With a learned potential, quasi-harmonic to first order, on a structure that the potential relaxed and DFT didn't, we obtain for the Ni-Pt-Al compound NiPtAl3 [P-3m1] a thermal expansion along c at 300 K by a learned potential of 7.6 10⁻⁶/K.
Calculations on lanthanum telluride (La3Te4) [I-43d] with a learned potential, quasi-harmonic to first order, on a structure that the potential relaxed and DFT didn't yield a thermal expansion along c at 300 K by a learned potential of 14.9 10⁻⁶/K.